| compound | space group | case | theory | remark | result |
|---|---|---|---|---|---|
| Ba₂ZnSi | Amm2 | - | r²SCAN | - | field gradient Vzz (Zn) 9.78 ×10²¹ V/m²; field gradient's asymmetry (Zn) 0.41; quadrupole coupling size (Zn) 28.9 MHz; highest NQR line (Zn) 8.39 MHz; field gradient Vzz (Si) -1.62 ×10²¹ V/m²; field gradient's asymmetry (Si) 0.10 |
| LaHgPb | P63mc | on the lattice of EuHgPb | PBEsol | - | mean distance to the nearest neighbour 3.033 Å; mean distance from the La site to its 14 nearest neighbours 3.536 Å |
| ordered Mg₀.₈Zn₀.₂Pt₃ | P4/mmm | - | r²SCAN | - | states at Fermi level with spin-orbit coupling 0.97 per eV per atom; cohesive energy with spin-orbit coupling 4.82 eV/atom |
| monoclinic TmNiO₃ | - | - | r2SCAN+U | 4f levels left out | energy above hull 0.0 meV/atom; density 8.91 g/cm³; net moment without 4f moments 1 μB per formula unit |